Crystal, Space group, Theory, Result
TmRh2Ge2, I4/mmm, r2SCAN, unit cell volume (10 atoms) 170.7 Å³
In2ZnI4, P2_1, r²SCAN+rVV10, unit-cell volume (Z = 2) 534.0 Å³; volume per atom 38.14 Å³
TaLaN2O, Fmmm, PBE, cell volume (40 atoms) 531.8 Å³
NbLaBa2O6, Fm-3m, MACE-MPA-0 (machine-learned potential), conventional cell volume 675.8 Å³; number of atoms in the cell 40